Calculated properties

With r²SCAN+U and HSE06, we obtain for beta1-F6K2U an ε_inf of 2.28, a lattice contribution to the static dielectric constant of 6.16, a refr. index of 1.51, an optical birefringence of 0.054, a sub-bandgap reflectance of 0.041 and an electronic polarizability αe of 9.87 Å³ per formula unit. In the lab, F6K2U (phase not stated) shows a refractive index of 1.512 (at 589 nm, greatest principal value).

With DFT-r2SCAN, we obtain for cubic perovskite GeO3Sr a mass-specific heat capacity at room temperature of 0.490 kJ/(kg K).